{"compound": "Al0.0625Ga0.9375As0.4375Sb0.5625/In0.4375Al0.1875Ga0.375As0.875Sb0.125 interface, coherently strained to (001)-oriented InP", "method": "HSE06+SOC", "conduction band offset (In0.4375Al0.1875Ga0.375As0.875Sb0.125 relative to Al0.0625Ga0.9375As0.4375Sb0.5625) [eV]": -0.328, "valence band offset (Al0.0625Ga0.9375As0.4375Sb0.5625 relative to In0.4375Al0.1875Ga0.375As0.875Sb0.125) [eV]": 0.348, "calculated band gap E_g of Al0.0625Ga0.9375As0.4375Sb0.5625 [eV]": 0.777, "calculated band gap E_g of In0.4375Al0.1875Ga0.375As0.875Sb0.125 [eV]": 0.797}
{"compound": "lithium calcium germanate", "space_group": "I-42m, No. 121", "system": "O-site N (N_O)", "method": "r²SCAN with HSE06 band edges", "number of unpaired electrons (q = +1)": 2, "number of unpaired electrons (q = 0)": 1, "number of unpaired electrons (q = -1)": 0.00}
{"compound": "KIn3Cl4", "space_group": "P2/c, No. 13", "method": "r²SCAN+rVV10", "average atomic basin volume of potassium from Bader analysis [Å³]": 20.7, "average atomic basin volume of indium from Bader analysis [Å³]": 29.5, "average atomic basin volume of chlorine from Bader analysis [Å³]": 31.3}
{"compound": "ScVO2Br2", "space_group": "Pmm2", "method": "r²SCAN+U+rVV10", "T_N [K]": 13, "T_MF [K]": 56, "paramagnetic Curie temperature θ_p [K]": -36, "energy width of the spin-wave spectrum [meV]": 19, "spin-wave velocity along the fastest direction [km s⁻¹]": 7.0}
{"compound": "TbIr3B2", "space_group": "P6/mmm, No. 191", "method": "DFT-r2SCAN", "ħω_p,a [eV]": 3.4, "ħω_p,c [eV]": 5.9}
{"compound": "Th2N2S", "space_group": "P-3m1", "method": "DFT-HSE06", "calculated direct band gap [eV]": 2.61}
{"compound": "Rb3PbPu3Se8", "space_group": "R-3m, No. 166", "method": "r²SCAN+rVV10", "Pu 5f electron count per atom (filled states)": 5.1, "DOS-weighted average of E − E_F over occupied Pu 5f states [eV]": -1.47, "Se 4p electron count per atom (filled states)": 4.6, "DOS-weighted average of E − E_F over occupied Se 4p states [eV]": -2.17}
{"compound": "SnP2Se3S3", "space_group": "R3, No. 146", "method": "r²SCAN and r²SCAN+rVV10", "remark": "signs depend on the cell's orientation", "linear electrooptic coefficient r33 (ionic term) [pm/V]": -0.17, "linear electrooptic coefficient r22 (ionic term) [pm/V]": 0.02, "linear electrooptic coefficient r11 (ionic term) [pm/V]": 0.39, "linear electrooptic coefficient r13 (ionic term) [pm/V]": 0.58, "linear electrooptic coefficient r51 (ionic term) [pm/V]": 0.48, "linear electrooptic coefficient r41 (ionic term) [pm/V]": 0.12}
{"compound": "Ba4IrO6", "space_group": "R-3c, No. 167", "method": "DFT-r2SCAN", "K_0 [GPa]": 88}
{"compound": "Ga2Ti7O6", "space_group": "C2/m", "method": "r²SCAN+DMFT at 600 K", "magnetic-ion share of the DMFT DOS at the gap edge where that share is smaller (0 if gapless or if a wide band sets the gap) [%]": 0.00}
{"compound": "InGa2NAs2", "space_group": "Imm2, No. 44", "system": "[100], [001] shear strain component = +2.25%", "method": "PET-OMAD-S (machine-learned potential)", "lowest q = 0 optical phonon frequency ν_opt (minus sign if imaginary) [cm⁻¹]": 55.98}
{"compound": "NiCu6Zn", "space_group": "P4/mmm", "system": "Ag substituting for Cu (site 1 of 2), 1 in 24", "method": "r²SCAN+rVV10+SOC", "remark": "doubtful: it includes the strain energy of another functional's geometry", "substitution energy E_sub [eV]": 0.57}
{"compound": "Zn2Sn2AsP3", "space_group": "C2, No. 5", "system": "Zn-site Nd (Nd_Zn), under the most favorable growth conditions for the defect", "method": "r²SCAN with HSE06 band edges", "formation energy with the Fermi level at midgap [eV]": 2.35}
{"compound": "1T-PtS2", "space_group": "P-3m1", "system": "holes", "method": "HSE06+SOC", "thermoelectric power (TEP) at 900 K with doping of 1e+18 per cubic centimetre [uV/K]": 698, "thermoelectric power (TEP) at 900 K with doping of 1e+19 per cubic centimetre [uV/K]": 526, "thermoelectric power (TEP) at 900 K with doping of 1e+20 per cubic centimetre [uV/K]": 329, "thermoelectric power (TEP) at 900 K with doping of 1e+21 per cubic centimetre [uV/K]": 144}
{"compound": "Zn3Se2S", "space_group": "Cc", "system": "holes", "method": "r²SCAN+SOC", "largest ratio of power factor to scattering time at 300 K [×10¹⁰ W/(m K² s)]": 8.9, "largest ratio of power factor to scattering time at 600 K [×10¹⁰ W/(m K² s)]": 31, "largest ratio of power factor to scattering time at 900 K [×10¹⁰ W/(m K² s)]": 56}
{"compound": "SrMn2P2", "space_group": "I4/mmm, No. 139", "method": "DFT-r2SCAN", "E_form [eV/atom]": -1.00}
{"compound": "K2CaThF8", "space_group": "I-4m2, No. 119", "method": "DFT-r2SCAN", "Ca-site V_zz [×10²¹ V/m²]": -0.134, "Ca quadrupolar asymmetry parameter η_Q": 0.00, "magnitude of C_Q(Ca) [MHz]": 0.132, "highest NQR transition frequency for Ca [MHz]": 0.028, "Th-site V_zz [×10²¹ V/m²]": -3.64, "Th quadrupolar asymmetry parameter η_Q": 0.00}
{"compound": "CuFeCm2O6", "space_group": "P21/c, No. 14", "method": "r²SCAN+U", "total magnetic moment [μB per formula unit]": 3, "spontaneous magnetization [T]": 0.30}
{"compound": "FeNi2Ge", "space_group": "Fm-3m, No. 225", "method": "DFT-r2SCAN", "density of states within about 0.2 eV of the Fermi energy [states/eV per atom]": 0.572, "mean Fermi velocity ⟨v_F⟩ [10⁵ m/s]": 4.517, "spin polarization around the Fermi energy [%]": -29.20, "largest single-site spin moment (m_max) [μB]": 3.059}
{"compound": "MnCo", "space_group": "R-3m, No. 166", "method": "DFT-r2SCAN", "magnetic moment per atom [Bohr magnetons per atom]": 0.00}
{"compound": "Gd3Fe5O12", "space_group": "Ia-3d, No. 230", "method": "r²SCAN+U shifted to the HSE06 gap", "long-wavelength refractive index": 2.13, "electronic part of the relative permittivity (ε_el)": 4.52, "optical constant n at 589 nm": 2.20, "Abbe number V_d": 20, "direct absorption onset at α = 1 μm⁻¹ [eV]": 3.89, "calculated E_onset − E_g [eV]": 0.72}
{"compound": "HfSbSe4", "space_group": "C2/m, No. 12", "method": "r²SCAN+rVV10", "ω_p [eV]": 2.76, "RMS Fermi velocity [×10⁵ m/s]": 4.79, "λ × ρ_0 [×10⁻¹⁶ Ω m²]": 34.3, "lowest Drude plasma frequency [eV]": 1.29, "maximum Drude plasma frequency [eV]": 3.56, "ρλ product along the best axis [×10⁻¹⁶ Ω m²]": 23.1}
{"compound": "scandium monosilicide", "space_group": "Pnma, No. 62", "system": "(210) surface", "method": "DFT-r2SCAN", "electron work function [eV]": 4.14}
{"compound": "chalcopyrite silver aluminum sulfide", "method": "r²SCAN+rVV10", "volumetric mass density [g/cm3]": 3.94, "decomposition energy ΔE_d (compound minus competing phases) [meV/atom]": -61, "cohesive energy (E_coh) [eV/atom]": 4.17, "experiment": "density 3.94 g/cm³ (chalcopyrite)"}